First-principles data

## Ta3B4 on O-terminated diamond(111)
DFT (r2SCAN) results
interfacial energy per unit area (γ_int): -5.16 J/m2

## AuCu contact on Si (001)
DFT (r2SCAN) results
interfacial energy per unit area (γ_int): 0.69 J/m2